* rhombohedral Ga<sub>4</sub>AlAs<sub>3</sub>Sb<sub>2</sub> (R3m, No. 160): DFT (r2SCAN) volume of the conventional unit cell (hexagonal axes) 755.1 Å³, number of formula units Z 3
* monoclinic ordered Cd<sub>0.5</sub>Mg<sub>0.125</sub>Zn<sub>0.375</sub>Se<sub>0.375</sub>Te<sub>0.625</sub> (Pm, No. 6): DFT (PBEsol) volume of the conventional unit cell (16 atoms) 468.2 Å³
* rhombohedral PTO (R32, No. 155): revPBE volume of the conventional unit cell (hexagonal axes, 30 atoms) 427.9 Å³
* tetragonal PtAg<sub>2</sub>Au (P4/mmm, No. 123): hybrid DFT (HSE06) volume of the conventional unit cell 67.33 Å³, number of formula units Z 1